DFT-r2SCAN gives B₆CaO₁₈Sr₆Zr [R3̄, No. 148] a mean Bader basin volume (Sr) of 16.7 Å³, a mean Bader basin volume (Ca) of 11.8 Å³, a mean Bader basin volume (Zr) of 9.8 Å³, a mean Bader basin volume (B) of 1.6 Å³ and a mean Bader basin volume (O) of 15.4 Å³. r2SCAN+U gives the rubidium chromium plutonium oxide Rb₂CrPu₃O₁₂ [C2/m, No. 12] a mean Bader basin volume (Rb) of 30.5 Å³, a mean Bader basin volume (Cr) of 7.4 Å³, a mean Bader basin volume (Pu) of 13.9 Å³ and a mean Bader basin volume (O) of 15.9 Å³. DFT-r2SCAN gives Bi6Cr2O15 [Ccc2] a mean Bader basin volume (Bi) of 20.4 Å³, a mean Bader basin volume (Cr) of 7.3 Å³ and a mean Bader basin volume (O) of 15.3 Å³. DFT-r2SCAN predicts that Li9Al4 [C2/m] has a mean Bader basin volume (Li) of 4.0 Å³ and a mean Bader basin volume (Al) of 45.3 Å³. DFT-r2SCAN predicts that O₄SSiY₂ [Pbcm, No. 57] has a mean Bader basin volume (Y) of 12.8 Å³, a mean Bader basin volume (Si) of 2.7 Å³, a mean Bader basin volume (O) of 13.8 Å³ and a mean Bader basin volume (S) of 28.3 Å³. DFT-r2SCAN gives the niobium molybdenum antimonide Nb₂MoSb [Ama2, No. 40] a mean Bader basin volume (Nb) of 15.6 Å³, a mean Bader basin volume (Mo) of 17.7 Å³ and a mean Bader basin volume (Sb) of 21.7 Å³. DFT-r2SCAN predicts that ZnAlCrS4 [Imma] has a mean Bader basin volume (Zn) of 13.3 Å³, a mean Bader basin volume (Al) of 4.5 Å³, a mean Bader basin volume (Cr) of 9.6 Å³ and a mean Bader basin volume (S) of 24.4 Å³. r2SCAN+rVV10 gives CsLiCl2 [C2/c] a mean Bader basin volume (Cs) of 38.5 Å³, a mean Bader basin volume (Li) of 3.4 Å³ and a mean Bader basin volume (Cl) of 36.6 Å³.